Calculated properties

Crystal; Symmetry; Case; Method; Remark; Result; experiment
Al2 Ga3 Hf3; Cmcm, no. 63; -; DFT-r2SCAN; -; "ε′(633 nm) 6.0; imaginary part of the dielectric function at 633 nm 23"; -
Al1 Ge1 P1 Sr2; P21/m, no. 11; -; r2SCAN and r2SCAN+rVV10; -; highest infrared-active longitudinal optical mode frequency 482 1/cm; -
Ge1 Pt1 Zr1; F-43m, no. 216; pressure: 1.5 GPa; GLLB-SC; -; calculated lowest direct band-gap energy E_dir 2.276 eV; -
BaSrLaRuO6; R3; +3% uniaxial strain along [11-20]; DFT-r2SCAN; not the ground state; lowest Γ-point phonon frequency excluding acoustic modes (imaginary reported as negative) 60.15 1/cm; -
Np1 O12 Yb6; R-3, no. 148; -; DFT-HSE06; -; calculated energy gap 3.64 eV; -
K2Fe(SeO4)2·2H2O; P-1, no. 2; -; r2SCAN+U; -; "avg. Bader charge (K) 0.89 e; avg. Bader charge (Fe) 1.55 e; avg. Bader charge (H) 0.63 e; avg. Bader charge (Se) 2.95 e; avg. Bader charge (O) -1.18 e"; -
Heusler FeCo2Ge; Fm-3m, no. 225; substitutional Pd impurity at the Fe site (PdFe), 1-in-8 replacement; r2SCAN+rVV10; -; substitutional energy 1.12 eV; -
ordered PuAs0.75P0.25; Pm-3m, no. 221; (001)-plane biaxial strain: +1%; DFT-HSE06; doubtful: the cells may be in different spin or electronic states, so their differences needn't come from the stated change; "average DOS within approximately ±0.2 eV of the Fermi level 0.624 states/eV per atom; spin polarization P close to the Fermi level 93.43 %; highest spin magnetic moment among all atomic sites 4.710 μ_B"; -
Fr2In4O7; P-31m; -; DFT-HSE06; -; calculated energy gap 2.76 eV; -
InSe on MoO3; -; -; r2SCAN+rVV10 with HSE06 band edges; unreliable, as it has next to no gap; Ec(InSe) - Ec(MoO3) 1.677 eV; -
V3Se4; C2/m; -; DFT-r2SCAN; -; minimum vanadium–selenium bond distance d_min 2.51 Å; -
rhombohedral Sb2Te3; -; -; r2SCAN + spin-orbit coupling; The undoped crystal's own electrons and holes change the coefficient by 10 μV/K or more up to 10¹⁸ per cm³ at 300 K, up to 10¹⁹ at 600 K and up to 10²⁰ at 900 K, and the second set's often at heavier doping and lower temperature too. Those values hang on the gap, and on giving electrons and holes the same relaxation time. r2SCAN usually makes a gap too narrow. HSE06 gives these bands a gap of 0.04 eV; "intrinsic thermopower at 600 K 51 uV/K; intrinsic thermopower at 900 K 38 uV/K"; -
Al9 Ca1 Pt1; P63/mmc, no. 194; -; DFT-r2SCAN; -; "density of states at the Fermi energy including spin-orbit interaction 0.29 per eV per atom; atomisation energy per atom including spin-orbit effects 3.95 eV/atom"; -
Cu1 In12 La4; Im-3m, no. 229; -; DFT-r2SCAN; -; "La 5d projected DOS at the Fermi level (states/eV per La atom) 0.53; La 4f projected DOS at the Fermi level (states/eV per La atom) 0.14; Cu 3d projected DOS at the Fermi level (states/eV per Cu atom) 0.12; In 5s projected DOS at the Fermi level (states/eV per In atom) 0.089; In 5p projected DOS at the Fermi level (states/eV per In atom) 0.25"; -
Ca2 Ga9 Rh3; C2/c, no. 15; -; DFT-r2SCAN; -; "shear modulus μ 57 GPa; modulus of elasticity in tension 145 GPa"; -
ordered Mg0.5Zn0.5S; Cm, no. 8; -; DFT-r2SCAN; -; "RI for light linearly polarised in the direction θ = 9° (from z), φ = 0° (from x) 2.111; RI for light linearly polarised in the direction θ = 81° (from z), φ = 180° (from x) 2.127; refractive index nb (E ∥ b) 2.139"; -
Sn2Ta2O7; P2/c; -; DFT-r2SCAN; -; "crystallographic density Dx 6.89 g/cm³; decomposition energy (negative if stable) 34 meV/atom; cohesion energy 6.31 eV/atom"; Sn2Ta2O7 (sukulaite, Fd-3m): density 8.33 g/cm³ (synthetic)
Al1 Mo1 Si1; Fdd2, no. 43; -; DFT-r2SCAN; -; "L* value 74; a* 1; CIE b* 6; chroma C* 6"; -
Pd1 Rh2 S4; Fd-3m, no. 227; -; DFT-r2SCAN; -; "volume-normalised absorption cross-section of a small spherical particle in water over 400–700 nm 13 μm²/μm³; volume-normalised absorption cross-section of a small spherical particle in water over 700–1350 nm 6.8 μm²/μm³"; -
Fe1 O4 V1 Zn1; C2/m, no. 12; -; r2SCAN+U; -; "shear modulus μ 70.7 GPa; modulus of elasticity in tension 188 GPa; Poisson's ratio 0.33; crystallographic density Dx 5.25 g/cm³; modulus of hydrostatic compression 186 GPa; universal anisotropy index A^U 0.33"; -
Cu1 Mo1 N4 Zr2; P-6m2, no. 187; -; DFT-r2SCAN; -; formation energy -0.98 eV/atom; -
TiNbSbO6; P-1; electrons; HSE06 + spin-orbit coupling; -; "thermopower at 900 K for a doping level of 1e+18 cm⁻³ -840 uV/K; thermopower at 900 K for a doping level of 1e+19 cm⁻³ -641 uV/K; thermopower at 900 K for a doping level of 1e+20 cm⁻³ -443 uV/K; thermopower at 900 K for a doping level of 1e+21 cm⁻³ -243 uV/K"; -
Ta7Mo; I4/mmm; -; SevenNet-0 (machine-learned potential); -; formation energy -0.08 eV/atom; -
Ba2 F2 O9 Ti4; C2/m, no. 12; -; DFT-r2SCAN; -; "shear modulus μ 68.5 GPa; modulus of elasticity in tension 176 GPa; Poisson's ratio 0.28; crystallographic density Dx 4.97 g/cm³; modulus of hydrostatic compression 133 GPa; universal anisotropy index A^U 0.47"; -